First-principles data

| Crystal | Space group | Case | Method | Remark | Result |
|---|---|---|---|---|---|
| monoclinic O8ScSe2V | P21/c | Sc_i | r²SCAN with HSE06 band edges | further charges may be stable | d_FC (electron capture, initial charge state +2) 0.72 eV; mean phonon energy ħω for electron capture at q = +2 59 meV; FWHM at 300 K of the luminescence from electron capture by a centre of charge +2 0.54 eV |
| RbICl2 | R-3m | - | SG4 | - | one-third of the trace of the high-frequency dielectric tensor 3.318; long-wavelength index of refraction (isotropic average) 1.821; birefringence Δn (n_e − n_o) 0.471 |
| orthorhombic O8RuTi3 | Immm | - | DFT-r2SCAN | - | Ti 3d partial density of states at the Fermi level per eV per Ti atom 0.031; Ru 4d partial density of states at the Fermi level per eV per Ru atom 0.36; O 2p partial density of states at the Fermi level per eV per O atom 0.016 |
| Ba6Sb2AsI3 | C2/m | - | r²SCAN+rVV10 | - | heat of formation -1.70 eV per atom |
| orthorhombic AgInS2 | - | Ag_In, Δμ at the growth limit of lowest defect ΔH_f | r²SCAN with HSE06 band edges | - | formation energy (E_F = E_g/2) 1.09 eV |
| monoclinic Al2As5BGaIn | Cm | biaxially strained by +1% in the (001) plane | MACE-MPA-0 (machine-learned potential) | - | lowest zone-center optical phonon frequency (negative if imaginary) 52.05 cm⁻¹ |
| calcite-type BO3Sc | - | - | DFT-HSE06 | - | computed band-gap energy 6.32 eV |
| orthorhombic Al2FeGe | Amm2 | - | DFT-r2SCAN | - | heat of formation -0.04 eV per atom |
| hexagonal FeGa6Ge2 | P-62m | - | optPBE-vdW | - | average volume per atom 17.6 Å³ per atom |
| rhombohedral O6SSrTe | R3 | - | rVV10 | doubtful | harmonic mean of the directional hole effective masses 3.624 m₀ |
| Sr2MgIn3Sn4 | P-4m2 | - | DFT-r2SCAN | - | nearest-neighbour bond length d(In–Sn) 2.80 Å; nearest-neighbour bond length d(Mg–Sn) 2.95 Å; nearest-neighbour bond length d(Sr–Sn) 3.76 Å |
| trigonal C3Si2Ti | P3m1 | -3% strain applied along the [0001] axis | PBEsol on HSE06 bands with spin–orbit coupling | doubtful | isotropically averaged electron mobility μ_e at 300 K 110.8 cm²/(V s); electron mobility along the stress direction at 300 K 117.4 cm²/(V s); μ_n (⊥ stress, avg., 300 K) 107.5 cm²/(V s) |